First-principles data

Task: estimate the DFT-r2SCAN result for Ti₂NbSi (Cmcm).
Answer: B0 157 GPa

Task: estimate the r²SCAN+rVV10 result for orthorhombic BaZn₂As₂.
Answer: formation enthalpy -0.8 eV per atom